{"compound": "Al2SbAs", "space_group": "No. 122", "method": "r²SCAN+rVV10 shifted to the HSE06 gap", "long-wavelength limit of the optical refractive index n∞": 3.02, "ion-clamped dielectric constant": 9.12, "refractive index at 589 nm": 3.39, "static electronic birefringence": 0.005, "Δn(589 nm)": 0.004, "photon energy hν at the 1 per micron onset of direct absorption [eV]": 2.64}
{"compound": "intermetallic Pt8GaCu7", "space_group": "No. 12", "system": "dopants close together", "method": "PET-OMAD-S (machine-learned potential)", "energy change ΔE on forming the pair from isolated defects [eV]": 0.066}
{"compound": "intermetallic MgRh2In", "space_group": "No. 123", "method": "DFT-PBEsol", "bulk elastic modulus [GPa]": 156}
{"compound": "amorphous As23Sb34Se43", "method": "r²SCAN+rVV10", "remark": "a learned potential made the glass; this method failed its lab check; its conductivities tend to be low", "Allen–Feldman κ at 600 K [W/(m K)]": 0.167}
{"compound": "RbTl3Cl4", "space_group": "Cmmm", "method": "r²SCAN+rVV10", "calculated Eg [eV]": 2.9}
{"compound": "intermetallic SrLaYAg", "space_group": "No. 99", "method": "WC", "remark": "doubtful: it includes the strain energy of another functional's geometry", "formation energy per atom [eV atom⁻¹]": -0.1}
{"compound": "intermetallic SrNi2Ir", "space_group": "No. 166", "method": "DFT (r2SCAN)", "DOS(EF) [per eV per atom]": 1.25}
{"compound": "Rb2AgAsF6", "space_group": "No. 225", "method": "N12", "lowest zone-centre optic mode frequency (negative when imaginary) [1/cm]": -45.58, "mean clamped-ion dielectric constant": 2.773, "zero-frequency electronic refractive index (directional average)": 1.665, "optical anisotropy Δn (ne − no)": 0.000}
{"compound": "strontium bismuth scandium oxide Sr2BiScO6", "space_group": "No. 14", "method": "r²SCAN+rVV10", "lattice thermal conductivity along the a axis at 300 K from the Boltzmann transport equation with r2SCAN [W/(m K)]": 3.77, "component of the lattice thermal conductivity tensor along b at 300 K (DFT-r2SCAN, BTE) [W/(m K)]": 3.66, "phonon thermal conductivity along the c axis at 300 K from r2SCAN Boltzmann transport calculations [W/(m K)]": 3.92, "mean free path above which phonons carry half of the heat at 300 K (Boltzmann transport, r²SCAN) [nm]": 49.5, "isotope-pure κph at T = 300 K, averaged over directions (BTE, r2SCAN) [W/(m K)]": 3.83, "relative weight of four-phonon processes in the scattering of heat-conducting phonons at 300 K (r2SCAN Boltzmann transport) [%]": 8.4}
{"compound": "Ge4SSe3", "space_group": "Pm", "system": "+2% uniaxial strain along [010]", "method": "r²SCAN+rVV10", "remark": "doubtful", "hole eff. mass (directional harmonic avg.) [m0]": 0.559}
{"compound": "lammerite (Cu3(AsO4)2)", "space_group": "No. 14", "system": "(100) slab, Cu termination above half a plane of O and O", "method": "DFT (r2SCAN)", "occupied surface-state level above the bulk VBM [eV]": 0.21, "direction-averaged surface stress (tensile positive) [N/m]": -2.0}
{"compound": "sodium barium cerium selenide NaBa2CeSe4", "space_group": "No. 10", "method": "r²SCAN+rVV10", "electron effective mass along [101] [m0]": 0.40, "effective mass of electrons along the crystallographic b axis [m0]": 0.45, "electron effective mass along [10−1] [m0]": 3.1}
{"compound": "AcCuIO6", "space_group": "No. 5", "method": "DFT (r2SCAN)", "I–O nearest-neighbor distance [Å]": 1.87, "Cu–O nearest-neighbor distance [Å]": 1.94, "Ac–O nearest-neighbor distance [Å]": 2.51}
{"compound": "Ca5Ta4O15", "space_group": "P-3c1", "method": "DFT (r2SCAN)", "highest polar LO phonon frequency [1/cm]": 881}
{"compound": "Cu2ScAlS3Se", "space_group": "P1", "method": "DFT-PBEsol", "εs": 12}
{"compound": "lanthanum oxide La4O", "space_group": "No. 221", "method": "hybrid DFT (HSE06)", "lowest zone-centre optic mode frequency (negative when imaginary) [1/cm]": 74.55}